First-principles data

AM05 gives Sr₂TiSnO₆ (space group Fm-3m, No. 225) a unit cell volume of 511.2 Å³ and a number of atoms in the cell of 40. PBEsol, at 300 K with vibrations, on the crystal relaxed again in that gives NaMgF3 (space group Pnma) a cell volume (20 atoms) of 232.6 Å³. r²SCAN gives MgPb₃SnTe₅ (space group R3m, No. 160) a unit cell volume (hexagonal axes) of 979.8 Å³ and a number of formula units Z of 3. r²SCAN predicts that Ag₁₆Cd₇ZrSi₈O₃₂ (space group P1, No. 1) has a volume of the conventional unit cell (Z = 1) of 878.7 Å³. B3LYP gives Zn₁₅SiO₁₆ (space group Cm, No. 8) a cell volume V (64 atoms) of 794.2 Å³. r²SCAN predicts that ScMgCd₂ (space group Fm-3m, No. 225) has a unit cell volume (16 atoms) of 334.4 Å³. r²SCAN gives Ni₆SnSi (space group P4/mmm, No. 123) a cell volume (8 atoms) of 91.84 Å³. r²SCAN+rVV10 gives La₃As₄ (space group P2₁/m, No. 11) a cell volume V of 389.1 Å³ and a number of formula units Z of 2.